At the PBEsol + spin-orbit coupling level, YAu2Si2 (I4/mmm) shows a ρ (I ∥ a) at 300 K of 20 μΩ-cm and a resistivity parallel to c at 300 K of 18 μΩ-cm.